NiZn5 (P-62m) by r2SCAN+rVV10 => bulk modulus 125 GPa
WMoS4 (P-6m2), electrons by HSE06 + SOC => Seebeck coefficient at 300 K (doping 1e+18 per cm³) -536 μV/K, Seebeck coefficient at 300 K (doping 1e+19 per cm³) -338 μV/K, Seebeck coefficient at 300 K (doping 1e+20 per cm³) -150 μV/K, Seebeck coefficient at 300 K (doping 1e+21 per cm³) -63 μV/K
Al1 Ca1 Pt2 (Pmmn, #59) by r²SCAN => plasma frequency 4.73 eV, rms Fermi velocity 7.70 ×10⁵ m/s, resistivity times mean free path 17.8 ×10⁻¹⁶ Ω m², lowest plasma frequency 2.40 eV, highest plasma frequency 5.73 eV, resistivity times mean free path along best axis 12.2 ×10⁻¹⁶ Ω m²
CsTmO2 (R-3m) by HSE06 => calculated band gap 0.00 eV
Au1 Na2 O2 Rb1(010) slab (Pnnm, #58), 10.1 Å film by HISS+SOC => surface electron affinity 0.72 eV
P63/mmc Tb(0001) on P63/mmc WSe2(0001) by r2SCAN+rVV10 (remark: this method failed a lab check: work of separation) => work of separation 1.25 J/m²
Ba2 H2 Te1 (I4/mmm, #139) by TASK => calculated band gap 2.95 eV
Cr1 F5 Fe1 (P-1, #2) by HSE06 => calculated band gap 3.35 eV
Ba1 Ga2 Ir1 Pt1 (P4/nmm, #129) by r²SCAN (remark: metallic, and in good metals electrons carry most of the heat) => bulk over shear modulus 2.57, longitudinal sound speed 3.64 km/s, transverse sound speed 1.84 km/s, mean sound speed 2.06 km/s, Debye temperature 224 K, minimum lattice thermal conductivity 0.54 W/(m K)
V5Mn6Al (Immm) by r²SCAN => states at the Fermi level per eV per atom of its element (V 3d) 0.34, states at the Fermi level per eV per atom of its element (Mn 3d) 0.37, states at the Fermi level per eV per atom of its element (Al 3p) 0.36
La2 Ru1 Sr1 (R-3m, #166) by r²SCAN => cohesive energy 4.15 eV/atom, density 5.02 g/cm³
Co3 O6 Y1 (C2/m, #12), F_O, site 8j at 0.23 0.33 0.69, in equilibrium with the phases into which the crystal would decompose by r2SCAN with HSE06 band edges (remark: further charges may be stable) => formation energy with Fermi level at valence band top (charge +1) 0.12 eV, formation energy with Fermi level at valence band top (charge 0) 2.68 eV, formation energy with Fermi level at valence band top (charge -1) 5.71 eV
Ge1 O4 W1 (Pnna, #52), +1% biaxial strain in the (001) plane by PBEsol => volume 13.2 Å³/atom
Fe6 Ge1 Zn1 (P4/mmm, #123) by OFR2 => magnetic moment 1.77 μB/atom
Ba3 Mo4 O16 Sr1 (P1, #1) by r²SCAN (remark: signs depend on the cell's orientation) => Pockels coefficient (r33) 0.25 pm/V, Pockels coefficient (r61) -0.24 pm/V, Pockels coefficient (r12) -0.21 pm/V, Pockels coefficient (r23) -0.17 pm/V, Pockels coefficient (r42) -0.16 pm/V, Pockels coefficient (r22) 0.13 pm/V
Ba2Ca2BiAsO (I4mm), at 300 K by r2SCAN+rVV10 => median free path (heat carriers) 37 nm, median speed (heat carriers) 2.1 km/s, median lifetime (heat carriers) 18 ps